DFT results

[DFT (r2SCAN)] wurtzite ZnSe (P63mc): maximum e33 over all directions = 0.05 C/m², largest longitudinal piezoelectric charge coefficient = 0.7 pC/N, maximum piezoelectric strain constant in shear = 1.6 pC/N, abs(dh) = 0.6 pC/N, maximum longitudinal piezoelectric voltage coefficient = 9.1 mV m/N, maximum thickness-mode electromechanical coupling coefficient k_t² = 0.0 %
[DFT (r2SCAN)] K3LiP2O7 (C2221): maximum e33 over all directions = 0.08 C/m², largest longitudinal piezoelectric charge coefficient = 1.6 pC/N, maximum piezoelectric strain constant in shear = 5.4 pC/N, abs(dh) = 0.0 pC/N, maximum longitudinal piezoelectric voltage coefficient = 28.9 mV m/N, maximum thickness-mode electromechanical coupling coefficient k_t² = 0.2 %
[DFT (r2SCAN)] NaH2PO4·H2O (Pna21): maximum e33 over all directions = 0.17 C/m², largest longitudinal piezoelectric charge coefficient = 3.9 pC/N, maximum piezoelectric strain constant in shear = 3.9 pC/N, abs(dh) = 3.3 pC/N, maximum longitudinal piezoelectric voltage coefficient = 77.7 mV m/N, maximum thickness-mode electromechanical coupling coefficient k_t² = 1.3 %
[DFT (r2SCAN)] Zn₂MgS₃ (Cmc2₁, #36): maximum e33 over all directions = 0.35 C/m², largest longitudinal piezoelectric charge coefficient = 4.5 pC/N, maximum piezoelectric strain constant in shear = 6.7 pC/N, abs(dh) = 0.3 pC/N, maximum longitudinal piezoelectric voltage coefficient = 60.9 mV m/N, maximum thickness-mode electromechanical coupling coefficient k_t² = 1.3 %